First-principles data

We ran DFT (PBE) on LiScNiAl3 (Cmcm) and found that its net moment is 0.00 μB/formula unit.
We ran r²SCAN+rVV10 on CsCu2VTe4 (Ama2) and found that its net moment is 0.00 μB/formula unit.
When NbO6Ra2Sc (Pma2, no. 28) is calculated with r2SCAN meta-GGA, the net moment is 0.00 μB/formula unit.
When CsLi2O2Rb (Immm, no. 71) is calculated with r2SCAN meta-GGA, the net moment is 0.00 μB/formula unit.
We ran r2SCAN meta-GGA on La2RhCd (Fm-3m) and found that its net moment is 0.00 μB/formula unit.
We ran vdW-DF-cx on PSe4Y (P-1, no. 2) and found that its net moment is 0.00 μB/formula unit.
When Ca3O5Si (P63mc, no. 186) is calculated with r2SCAN meta-GGA, the net moment is 0.00 μB/formula unit.
When Ce3N4 (R-3m, no. 166) is calculated with r2SCAN meta-GGA, the net moment is 0.00 μB/formula unit.
When Ag14CoRu (Cmmm, no. 65) is calculated with DFT (PBEsol) (remark: another spin order may be lower), the net moment is 1.66 μB/formula unit.
We ran r2SCAN meta-GGA on Ga12Lu4Pt (Im-3m, no. 229) and found that its net moment is 0.00 μB/formula unit.
When Li3O6SbTi (C2, no. 5) is calculated with r2SCAN meta-GGA, the net moment is 0.00 μB/formula unit.
We ran r2SCAN meta-GGA on B5Os4 (P-6m2, no. 187) and found that its net moment is 0.00 μB/formula unit.